First-principles data

KNaBa2Br6 (No. 146) | r²SCAN | cell volume (hexagonal axes) 1182 Å³ | number of atoms in the cell 30 | volume per atom 39.38 Å³
CrH(NH2)2 (No. 63) | r2SCAN+rVV10 | volume of the unit cell (32 atoms) 295.0 Å³
Sc3InN4 (Pmmm) | GGA-PBEsol | cell volume V (16 atoms) 184.9 Å³ | volume per atom 11.56 Å³
V2N3 (P-3m1) | GGA-PBEsol | cell volume 41.47 Å³ | number of formula units Z 1
TiSiO4 (No. 65) | rigid-ion Morse (force field) | unit-cell volume 112.4 Å³ | number of formula units Z 2
ZrSi3C4 (No. 160) | GGA-PBEsol | conventional cell volume (hexagonal axes) 280.3 Å³ | number of atoms in the cell 24
Pb2SiGe5 (Cm) | HSE | cell volume 425.0 Å³ | number of atoms in the cell 16 | volume per atom 26.56 Å³
β-Eu2SiO4 | r²SCAN | unit cell volume 387.2 Å³ | number of formula units Z 4
MgMoO3 (Cmcm) | GGA-PBEsol | unit cell volume (Z = 4) 195.1 Å³
KNa5O3 (No. 164) | r²SCAN | unit cell volume 274.9 Å³ | number of formula units Z 2 | volume per atom 15.27 Å³
ErBiW2O9 (No. 62) | LAK | cell volume (52 atoms) 722.8 Å³
LaGaO2 (P21) | r²SCAN | volume of the conventional unit cell (72 atoms) 1224 Å³
RuSb (No. 198) | r²SCAN | unit cell volume 149.4 Å³ | number of atoms in the cell 8 | volume per atom 18.67 Å³
Cs4PbSn3 (No. 9) | r²SCAN | volume of the conventional unit cell 1594 Å³ | number of formula units Z 4
CoAlGe (No. 62) | r²SCAN | unit cell volume 170.2 Å³ | number of atoms in the cell 12 | volume per atom 14.19 Å³
ZnSe | r2SCAN+rVV10 | conventional cell volume 179.4 Å³ | number of atoms in the cell 8
TiPt3Au2 (No. 65) | GGA-PBEsol | unit cell volume 186.3 Å³ | number of formula units Z 2
Rb3NbBr6 (No. 14) | r2SCAN+rVV10 | volume of the unit cell 717.4 Å³ | number of atoms in the cell 20 | volume per atom 35.87 Å³
Fr2NaH3 (I4/mmm) | r²SCAN | unit cell volume (12 atoms) 333.6 Å³
Sr3AtO7 (No. 8) | r²SCAN | volume of the conventional unit cell 358.6 Å³ | number of formula units Z 2 | volume per atom 16.30 Å³
TiNbRh2 (I4/mmm) | r²SCAN | conventional cell volume 122.0 Å³ | number of formula units Z 2
Hg4Cu4As3P (No. 107) | GGA-PBEsol | unit cell volume (24 atoms) 423.5 Å³ | volume per atom 17.65 Å³
PtNi2 (No. 164) | SevenNet-l3i5 (machine-learned potential) | volume of the unit cell 39.01 Å³ | number of atoms in the cell 3 | volume per atom 13.00 Å³
V2H (No. 12) | N12 | unit cell volume (6 atoms) 55.80 Å³